DFT results

Cu2Pb3S8Si2 (C2, no. 5) by r2SCAN+rVV10 -> E_form -0.60 eV/atom